Calculated properties

Within r²SCAN+U, trigonal CoZnTeO$_{6}$ in P$\bar{3}$1c, #163 (at 300 kelvin) is found to have a phonon frequency at 50% of cumulative κ$_{lat}$ (grain size 100 nm) of 92 1/cm and a phonon frequency at 90% of cumulative κ$_{lat}$ (grain size 100 nm) of 275 1/cm.

Within r²SCAN+rVV10, monoclinic PdSiSe$_{3}$ in C2/m, #12 (at 300 kelvin) is found to have a phonon frequency at 50% of cumulative κ$_{lat}$ (grain size 100 nm) of 69 1/cm and a phonon frequency at 90% of cumulative κ$_{lat}$ (grain size 100 nm) of 132 1/cm.

monoclinic Er$_{3}$LaS$_{6}$ in P2$_{1}$/m, #11 (at 300 kelvin) was studied in r²SCAN, where its phonon frequency at 50% of cumulative κ$_{lat}$ (grain size 100 nm) equals 57 1/cm and its phonon frequency at 90% of cumulative κ$_{lat}$ (grain size 100 nm) equals 114 1/cm.

Within r²SCAN, BaY2ZnO5 in Pnma (at 300 K) is found to have a phonon frequency at 50% of cumulative κ$_{lat}$ (grain size 100 nm) of 63 1/cm and a phonon frequency at 90% of cumulative κ$_{lat}$ (grain size 100 nm) of 267 1/cm.

Within r²SCAN+rVV10, In2Se3 in R-3c (at 300 K) is found to have a phonon frequency at 50% of cumulative κ$_{lat}$ (grain size 100 nm) of 47 1/cm and a phonon frequency at 90% of cumulative κ$_{lat}$ (grain size 100 nm) of 125 1/cm.

Within r²SCAN+U, trigonal Ti$_{3}$NiZnMgO$_{9}$ in P3, #143 (at 600 kelvin) is found to have a phonon frequency at 50% of cumulative κ$_{lat}$ (grain size 100 nm) of 86 1/cm and a phonon frequency at 90% of cumulative κ$_{lat}$ (grain size 100 nm) of 251 1/cm.

NiGaS2 in I212121 (at 600 K) was studied in r²SCAN, where its phonon frequency at 50% of cumulative κ$_{lat}$ (grain size 100 nm) equals 64 1/cm and its phonon frequency at 90% of cumulative κ$_{lat}$ (grain size 100 nm) equals 130 1/cm.

Within r²SCAN+U, Mg2FeTaO6 in R3 (at 300 K) is found to have a phonon frequency at 50% of cumulative κ$_{lat}$ (grain size 100 nm) of 87 1/cm and a phonon frequency at 90% of cumulative κ$_{lat}$ (grain size 100 nm) of 251 1/cm.